AlPd5V (space group P4/mmm) / r2SCAN (remark: metallic, and in good metals electrons carry most of the heat) / bulk over shear modulus: 2.30 / longitudinal sound speed: 5.19 km/s / transverse sound speed: 2.72 km/s / mean sound speed: 3.05 km/s / Debye temperature: 366 K / minimum lattice thermal conductivity: 0.97 W/(m K)
selenium (Se) (space group C2221) / r²SCAN+rVV10 / bulk over shear modulus: 2.18 / longitudinal sound speed: 2.23 km/s / transverse sound speed: 1.19 km/s / mean sound speed: 1.33 km/s / Debye temperature: 128 K / minimum lattice thermal conductivity: 0.27 W/(m K) [measured: Se (P3121): Debye temperature 153 K; Se (amorphous): longitudinal speed of sound 1.84 km/s (290 K), transverse speed of sound 0.96 km/s (290 K)]
AlMgCe3S7 (space group P63) / r2SCAN / bulk over shear modulus: 1.80 / longitudinal sound speed: 4.85 km/s / transverse sound speed: 2.74 km/s / mean sound speed: 3.05 km/s / Debye temperature: 321 K / minimum lattice thermal conductivity: 0.72 W/(m K)
Sc3RhPd2Sn3 (space group P-62m) / r2SCAN (remark: metallic, and in good metals electrons carry most of the heat) / bulk over shear modulus: 2.14 / longitudinal sound speed: 4.99 km/s / transverse sound speed: 2.68 km/s / mean sound speed: 2.99 km/s / Debye temperature: 333 K / minimum lattice thermal conductivity: 0.81 W/(m K)
Sr2YNbO6 (space group C2/m) / r2SCAN / bulk over shear modulus: 2.08 / longitudinal sound speed: 6.75 km/s / transverse sound speed: 3.65 km/s / mean sound speed: 4.08 km/s / Debye temperature: 502 K / minimum lattice thermal conductivity: 1.3 W/(m K)
Ta2Mn3Al (space group P63/mmc) / r2SCAN (remark: metallic, and in good metals electrons carry most of the heat) / bulk over shear modulus: 1.13 / longitudinal sound speed: 5.30 km/s / transverse sound speed: 3.38 km/s / mean sound speed: 3.71 km/s / Debye temperature: 455 K / minimum lattice thermal conductivity: 1.1 W/(m K)
BiCs4SbCl12 (space group I41/amd) / r²SCAN+rVV10 / bulk over shear modulus: 1.90 / longitudinal sound speed: 2.55 km/s / transverse sound speed: 1.42 km/s / mean sound speed: 1.58 km/s / Debye temperature: 150 K / minimum lattice thermal conductivity: 0.30 W/(m K)
Zn2Ca2Ge (space group C2/m) / r2SCAN (remark: metallic, and in good metals electrons carry most of the heat) / bulk over shear modulus: 1.49 / longitudinal sound speed: 4.69 km/s / transverse sound speed: 2.79 km/s / mean sound speed: 3.09 km/s / Debye temperature: 326 K / minimum lattice thermal conductivity: 0.72 W/(m K)
RuNi2CaO6 (space group R3) / r²SCAN+U / bulk over shear modulus: 2.53 / longitudinal sound speed: 6.57 km/s / transverse sound speed: 3.35 km/s / mean sound speed: 3.75 km/s / Debye temperature: 504 K / minimum lattice thermal conductivity: 1.5 W/(m K)
GaIrO4 (space group I41md) / r2SCAN / bulk over shear modulus: 2.28 / longitudinal sound speed: 6.61 km/s / transverse sound speed: 3.48 km/s / mean sound speed: 3.89 km/s / Debye temperature: 532 K / minimum lattice thermal conductivity: 1.6 W/(m K)
AlPtMgLa (space group C2/m) / r2SCAN (remark: metallic, and in good metals electrons carry most of the heat) / bulk over shear modulus: 2.35 / longitudinal sound speed: 3.89 km/s / transverse sound speed: 2.03 km/s / mean sound speed: 2.27 km/s / Debye temperature: 240 K / minimum lattice thermal conductivity: 0.56 W/(m K)
BaMg4In (space group Cmcm) / r2SCAN (remark: metallic, and in good metals electrons carry most of the heat) / bulk over shear modulus: 1.66 / longitudinal sound speed: 4.05 km/s / transverse sound speed: 2.34 km/s / mean sound speed: 2.60 km/s / Debye temperature: 252 K / minimum lattice thermal conductivity: 0.51 W/(m K)